With r²SCAN, we obtain for IrCuO2 (Cm) a net moment m per formula unit of 0.00 Bohr magnetons. Calculations on Nb4TaTi3 (Immm) with r²SCAN yield a total magnetic moment of 2.68 μB/formula unit. Calculations on Ni8N (Fm-3m) with optPBE-vdW yield a net magnetic moment of 2.25 μB per formula unit. Calculations on Cd2TeSe (Pmc2_1) with HSE06 yield a total spin moment of 0.00 μB per formula unit. With r²SCAN, we obtain for LaSrH5 (C2/m) a total spin moment of 0.00 μB/formula unit. Calculations on ZnGeTeO6 (P312) with HSE06 yield a total magnetic moment per formula unit of 0.00 μB. Calculations on GaLi5O4 (P-4m2) with r²SCAN yield a total magnetic moment of 0.00 μB per formula unit. With r²SCAN, we obtain for ReZnF6 (R-3) a magnetic moment of 0.00 μB per formula unit. Calculations on OsMnSr2O6 (P4/mnc) with r²SCAN+rVV10 yield a total spin moment per formula unit of 0.00 μB. With r²SCAN+rVV10, we obtain for Au3CsO2 (Cmcm) a total magnetic moment per formula unit of 0.00 μB. With r²SCAN, we obtain for VNb2O3 (P4/mmm) a total moment μ_tot of 0.00 μB per formula unit. Calculations on Cd3B2O6 (P-1) with r²SCAN yield a magnetic moment per formula unit of 0.00 μB. Calculations on PtSr (Fm-3m) with r²SCAN yield a total magnetic moment per formula unit of 0.00 μB. Calculations on BePo (F-43m) with HSE06+D3 yield a net moment per formula unit of 0.00 μB. Calculations on AmS2 (P2_1/m) with GGA-PBEsol (remark: not the ground state) yield a total spin moment of 0.00 μB/formula unit. With r²SCAN, we obtain for Al8Pd4Fe3 (I4/mmm) a magnetic moment of 1.47 μB per formula unit. With r²SCANh, we obtain for PtNaKH4 (Pmmm) a total magnetic moment of 0.00 μB/formula unit. Calculations on chalcopyrite MgSiN2 with r²SCANh yield a net moment of 0.00 μB/formula unit. Calculations on cubic CsSnCl3 (Pm-3m) with r²SCAN+rVV10 yield a magnetic moment of 0.00 μB per formula unit. Calculations on TiFe2Y4O10 (I4/mmm) with r²SCAN yield a magnetic moment of 0.00 μB per formula unit. With r²SCAN, we obtain for TiCaAs2 (R-3m) a total magnetic moment of 0.00 μB per formula unit. With SCAN+rVV10, we obtain for Sn2Mn2Ba (I4/mmm) a magnetic moment of 0.00 μB/formula unit. With vdW-DF-C09, we obtain for Ru2RhCo (Pmm2) a magnetic moment of 0.00 μB per formula unit. With r²SCAN+U, we obtain for Ni3CuK4F12 (I4/mmm) a total magnetic moment per formula unit of 0.00 μB.